Calculated properties

## Nb<sub>3</sub>ZrSi<sub>2</sub>Ge<sub>2</sub> (space group Pmm2, no. 25), -1.6% (001) biaxial strain
GGA-PBEsol results
d<sub>max</sub> from Nb to its first coordination shell: 3.362 Å
lattice strain perpendicular to the (001) planes: 2.011 %